According to rev-vdW-DF2, Hf2Sn2S5Se3 (No. 6) has a volume of the conventional unit cell of 287.8 Å³, a number of formula units Z of 1 and a volume per atom of 23.98 Å³.

According to DFT (PBEsol), uranium diboride (No. 191) has a cell volume of 32.19 Å³ and a number of atoms in the cell of 3.